Calculated properties

1. monoclinic NaClO<sub>4</sub>·H<sub>2</sub>O in #15: r2SCAN hydrogen 1s occupation number per atom 0.3, DOS-weighted average of E − E<sub>VBM</sub> over occupied H 1s states -6.07 eV, chlorine 3p occupation number per atom 1.4, DOS-weighted average of E − E<sub>VBM</sub> over occupied Cl 3p states -7.15 eV, oxygen 2p occupation number per atom 4.8, DOS-weighted average of E − E<sub>VBM</sub> over occupied O 2p states -2.65 eV
2. tetragonal Sr<sub>3</sub>In<sub>2</sub>O<sub>5</sub>Br<sub>2</sub> in #139: r2SCAN+rVV10 In-site V<sub>zz</sub> 9.16 ×10²¹ V/m², EFG asymmetry parameter η at the In site 0.00, absolute value of the nuclear quadrupole coupling constant of indium 171 MHz, In NQR frequency ν<sub>NQR</sub> (highest line) 28.5 MHz, Br-site V<sub>zz</sub> 3.83 ×10²¹ V/m², EFG asymmetry parameter η at the Br site 0.00
3. Tl2PtBrCl3 in Amm2: r2SCAN+rVV10 shortest Pt–Cl bond length 2.31 angstrom, shortest Pt–Br bond length 2.44 angstrom, shortest Tl–Cl bond length 3.24 angstrom
4. monoclinic Ba<sub>4</sub>Au<sub>2</sub>AsP in #10: r2SCAN + spin-orbit coupling (remark: The undoped crystal's own electrons and holes change the coefficient by 10 μV/K or more up to 10¹⁹ per cm³ at 600 K and up to 10²⁰ at 900 K, and the second set's often at heavier doping and lower temperature too. Those values, of which some even have their sign reversed, hang on the gap, and on giving electrons and holes the same relaxation time. r2SCAN usually makes a gap too narrow. HSE06 gives these bands a gap of 0.93 eV) undoped Seebeck coefficient at 600 K in the density-of-states scattering model -543 μV K⁻¹, undoped Seebeck coefficient at 900 K in the density-of-states scattering model -359 μV K⁻¹
5. Ta6WMo5 in Immm: r2SCAN volume-specific absorption cross-section σ<sub>abs</sub>/V of a small sphere in H₂O (400–700 nm) 14 μm²/μm³, volume-specific absorption cross-section σ<sub>abs</sub>/V of a small sphere in H₂O (700–1350 nm) 4.2 μm²/μm³
6. beta-silicon nitride, substitutional Al on the Si site complexed with substitutional Ge on the Si site: PBE0 (remark: Al_Si–Ge_Si(-3) has rearranged away from the named sites; some electrons of Al_Si–Ge_Si(-3) may be the host's own) E<sub>bind</sub> (positive means attraction) for Al<sub>Si</sub>[-] + Ge<sub>Si</sub>[2-] ⇌ (Al<sub>Si</sub>-Ge<sub>Si</sub>)[3-] -0.68 eV
7. orthorhombic ZrTa<sub>2</sub>C<sub>2</sub> in #71: PET-MAD-S 1.6 (machine-learned potential) mean atomic volume 13.9 Å³/atom
8. tetragonal Hg<sub>2</sub>SiTe<sub>4</sub> in #82, substitutional Au on the Hg site (site 2 of 2), 1-in-10 replacement: r2SCAN theoretical largest eigenvalue gap in the neighborhood of the Fermi level 0.825 eV, theoretical electronic gap between occupied and empty levels 0.000 eV